Simulation summary

tetragonal Ca2Ni4AgBi3 (space group P-4m2) by DFT-LDA → cell volume V 195.0 Å³, number of formula units Z 1, volume per atom 19.50 Å³
orthorhombic AgCd2AlS4 (space group Ama2) by DFT (PBEsol) → volume of the unit cell (Z = 4) 729.1 Å³
Ni9Ga (space group P4/m) by DFT (PBE) → volume of the conventional unit cell 111.3 Å³, number of atoms in the cell 10
B1 CaO by DFT-LDA → unit cell volume (Z = 4) 105.2 Å³
rhombohedral Hf2ZnN (space group R-3m) by DFT-LDA → cell volume V (hexagonal axes) 176.4 Å³, number of formula units Z 3, volume per atom 14.70 Å³
cubic Mg2ScPd (space group F-43m) by AM05+SOC → conventional cell volume (Z = 4) 296.4 Å³
Nb4AlC3 MAX phase by vdW-DF2 → unit-cell volume 219.4 Å³, number of atoms in the cell 16
trigonal GaAl3B2As6 (space group P3m1) by r2SCAN meta-GGA → conventional cell volume 237.4 Å³, number of formula units Z 1
trigonal MgSn2Sb3 (space group P-3m1) by r2SCAN meta-GGA → unit cell volume 167.7 Å³, number of formula units Z 1
monoclinic CrCo2NiB4 (space group Pm) by DFT (PBEsol) → unit cell volume 62.30 Å³, number of formula units Z 1
rhombohedral YSc3S6 (space group R-3) by r2SCAN+rVV10 → cell volume V (hexagonal axes) 1349 Å³, number of atoms in the cell 60
rock-salt PbSe (space group Fm-3m) by PET-OMAD-S (machine-learned potential) → cell volume V (Z = 4) 227.5 Å³, volume per atom 28.43 Å³
orthorhombic LaMg2Ni (space group Cmcm) by r2SCAN meta-GGA → unit cell volume 357.0 Å³, number of formula units Z 4
monoclinic Cu2Al2SeSTe2 (space group C2) by PBE0 → volume of the unit cell 378.4 Å³, number of formula units Z 2
orthorhombic PtAlO4 (space group Cmmm) by r2SCAN meta-GGA → conventional cell volume 118.8 Å³, number of atoms in the cell 12
cubic Tl3VSe4 (space group I-43m) by PET-OMAD-S (machine-learned potential) → volume of the unit cell (Z = 2) 449.2 Å³